First-principles data

r²SCAN with HSE06's shift run on Te0.61Ge0.34In0.05 glass (remark: a learned potential made the glass; this method failed a lab check: Tauc gap, between like materials) finished: theoretical band gap energy by the Tauc method = 0.436 eV
r²SCAN with HSE06's shift run on As0.45Se0.34Ge0.21 glass (remark: a learned potential made the glass; this method failed a lab check: Tauc gap, between like materials) finished: theoretical band gap energy by the Tauc method = 1.061 eV
r²SCAN with HSE06's shift run on Hf0.81La0.13Si0.06Ox glass (remark: a learned potential made the glass) finished: theoretical band gap energy by the Tauc method = 5.584 eV, refractive index at a wavelength of 633 nm = 2.035
r²SCAN with HSE06's shift run on a-(SiO₂)₀.₅₅₇(Al₂O₃)₀.₁₄₆(B₂O₃)₀.₁₂(TiO₂)₀.₁₇₇ (remark: a learned potential made the glass) finished: theoretical band gap energy by the Tauc method = 4.908 eV, refractive index at a wavelength of 633 nm = 1.597
r²SCAN with HSE06's shift run on Si0.65B0.21Mg0.14O1.76 glass (remark: a learned potential made the glass) finished: theoretical band gap energy by the Tauc method = 7.092 eV, refractive index at a wavelength of 633 nm = 1.486